First-principles data

r2SCAN gives Sc8CSe4S3 (R-3m, no. 166) an ε2^inter(0.5 eV) of 41, an ε2^inter(0.75 eV) of 28, an ε2^inter(1 eV) of 17, an ε2^inter(1.25 eV) of 13, an ε2^inter(1.5 eV) of 10 and an ε2^inter(2 eV) of 4.9.
r²SCAN+rVV10 shifted to the HSE06 gap predicts that Cu2TeI4 (I4/m, no. 87) has an ordinary refractive index at 589 nm of 3.92 and an index of refraction for c-polarized light (589 nm) of 2.62.
r²SCAN+rVV10 gives amorphous Zn22.4Sn18.4O59.2 (remark: a learned potential made the glass) a volumetric mass density of 6.23 g/cc.
PET-OMAD-S (machine-learned potential) gives AgNaIn2Te4 (silver sodium indium telluride) (Amm2, no. 38) an atomic volume of 35.1 A^3/atom.
r²SCAN+rVV10 shifted to the HSE06 gap predicts that C3H10N2O5 (Pna21, no. 33) has a refractive index n (λ → ∞) of 1.58, a clamped-ion dielectric permittivity ε(∞) of 2.49, a refractive index n (λ = 589 nm) of 1.59, a long-wavelength birefringence of 0.136, a Δn(589 nm) of 0.143 and an Abbe number of 60.
r²SCAN+rVV10 gives an orthorhombic CaTiO3(100)/tetragonal CuInS2(110) junction, coincidence cell 2 a separation work of 1.09 J/m^2, a smallest cross-interface atomic separation of 2.07 Å and an interfacial dipole energy of -1.10 eV.
r²SCAN+rVV10 predicts that C12H10Cd2N16 (P-1, no. 2) has an EFG tensor eigenvalue Vzz for Cd of -3.70 ×10²¹ V/m² and a (Vxx − Vyy)/Vzz at the Cd site of 0.55.
r²SCAN shifted to the HSE06 gap gives Cu2Ti3P6TeO24 (R3, no. 146) a calculated absorption onset relative to the band gap of 0.01 eV, a direct absorption edge (α = 10 μm⁻¹) of 2.35 eV, an absorption coefficient at 589 nm from direct transitions of 0.00 per μm and an ideal solar conversion efficiency of a 0.5 micron thick PV cell without phonon-assisted absorption of 18.9 %.